* cubic Zn2CoTa (No. 216): r²SCAN unit cell volume 216.5 Å³, number of formula units Z 4, volume per atom 13.53 Å³